Computed values

[r2SCAN] Na2PtH8 in C2/m: cohesive energy with SOC = 2.67 eV atom⁻¹
[r2SCAN+rVV10] WS2 in No. 187: cohesive energy with SOC = 5.60 eV atom⁻¹; vs measured: WS2 (P63/mmc): cohesive energy = 5.71 eV per atom (heats of formation)